Computed values

Ac2NpO6 (space group Pnnm, No. 58) was studied in r²SCAN+U, where its neptunium site moment equals 1.02 μB.
Cs3Ce3PuSe8 (space group R-3m, No. 166) was studied in r²SCAN+rVV10, where its cerium site moment equals 0.77 μB and its plutonium site moment equals 4.73 μB.
Within r²SCAN+U, Eu2Co(SO4)2(TeO3)2 (space group P-1, No. 2) is found to have a europium site moment of 6.08 μB and a cobalt site moment of 2.43 μB.
Within r²SCAN, RhPt (space group Pmmn) is found to have a rhodium site moment of 0.18 μB and a platinum site moment of 0.06 μB.
FePdPtZn (space group I-4m2) was studied in r²SCAN, where its iron site moment equals 3.42 μB, its palladium site moment equals 0.24 μB and its platinum site moment equals 0.30 μB.
CoNi2Pd (space group P4/mmm, No. 123) was studied in r²SCAN, where its cobalt site moment equals 2.08 μB, its nickel site moment equals 0.83 μB and its palladium site moment equals 0.19 μB.
Y5Sc (space group P-62m, No. 189) was studied in r²SCAN, where its scandium site moment equals 0.63 μB.
NaEu(C2O4)(SO3)·3H2O (space group P-1) was studied in r²SCAN+rVV10, where its europium site moment equals 6.01 μB.